- ZrTiN2 (space group No. 187): LDA volume of the conventional unit cell 41.15 Å³, number of formula units Z 1, volume per atom 10.29 Å³
- cubic ZrO2 (space group Fm-3m): rigid-ion Morse (force field) unit-cell volume (Z = 4) 132.1 Å³, volume per atom 11.01 Å³
- chalcopyrite CuGaSe2 (space group I-42d): PBE cell volume V (16 atoms) 363.3 Å³, volume per atom 22.70 Å³
- BeLi2SiTe4 (space group No. 82): LAK cell volume (16 atoms) 456.8 Å³
- ordered Hf0.25Zr0.75S2 (space group No. 215): PBEsol cell volume 239.1 Å³, number of atoms in the cell 12
- Bi4O3(BO3)2 (space group No. 14): BLYP unit cell volume 890.4 Å³, number of formula units Z 4
- HfPtPd2Ge2 (space group No. 10): PBE cell volume V (Z = 2) 199.1 Å³
- KCuNb2O6 (space group R32): r2SCAN unit cell volume (hexagonal axes) 356.7 Å³, number of formula units Z 3, volume per atom 11.89 Å³
- InSiTe3 (space group P-31m): SevenNet-l3i5+D3(BJ) (machine-learned potential) conventional cell volume 307.3 Å³, number of atoms in the cell 10
- CaAg2InS4 (space group No. 121): HSEsol unit cell volume 341.9 Å³, number of formula units Z 2
- AlIn3N4 (space group P-43m): SCAN+rVV10 unit cell volume 112.1 Å³, number of atoms in the cell 8
- NaTi2O4 (space group No. 59): r²SCAN+U unit cell volume (Z = 4) 351.7 Å³
- Ta3Ni2 (space group No. 139): r2SCAN unit cell volume (10 atoms) 150.5 Å³, volume per atom 15.05 Å³
- Ba8RhPt3 (space group No. 166): r²SCAN+rVV10 unit cell volume (hexagonal axes) 1567 Å³, number of formula units Z 3
- TaNbRu2 (space group No. 123): r2SCAN cell volume V 63.94 Å³, number of formula units Z 1
- Ca2ScIn3O8 (space group No. 8): HSE06 volume of the unit cell (Z = 2) 347.7 Å³
- diindium pentatelluride(II): r²SCAN+D3(BJ) cell volume (Z = 12) 2945 Å³
- Nb3ZrN4 (space group P-6m2): PBEsol cell volume V (8 atoms) 85.83 Å³
- Mg3Cu2In (space group No. 123): r²SCAN+SOC volume of the conventional unit cell (Z = 1) 106.0 Å³
- LaPd3B2 (space group No. 191): r2SCAN unit-cell volume 87.00 Å³, number of atoms in the cell 6, volume per atom 14.50 Å³
- Tb2Fe17C (space group C2/m): PBE cell volume V (40 atoms) 522.0 Å³
- barium titanium sulfide (space group No. 20): HSE06 unit cell volume (20 atoms) 463.6 Å³, volume per atom 23.18 Å³
- SrMgAg2In2 (space group No. 164): HISS+SOC conventional cell volume (6 atoms) 151.3 Å³
- La7PN5 (space group No. 63): r2SCAN conventional cell volume (52 atoms) 1075 Å³